Calculations on PoBr₃ (P1̄) with r2SCAN+rVV10 yield a ΔHf of -0.5 eV atom⁻¹.